First-principles data

Within r²SCAN+D3(BJ), a freestanding sheet of PdSnSe3 (palladium tin selenide) [P21/m, no. 11] (1 layer) is found to have a cleavage energy E_cl of 0.39 J/m².
Within r2SCAN, the Ba-Ag-In-Sn compound Ba2AgIn3Sn4 [P-4m2, no. 115] is found to have an absorption cross section per unit volume of a small sphere in water from 400 to 700 nm of 13 μm²/μm³ and an absorption cross section per unit volume of a small sphere in water from 700 to 1350 nm of 5.3 μm²/μm³.